DFT results

Ba₂PdZn₆Al (R-3m) / DFT (r2SCAN) / mean imaginary part of the interband dielectric function from 800 to 2500 nm 42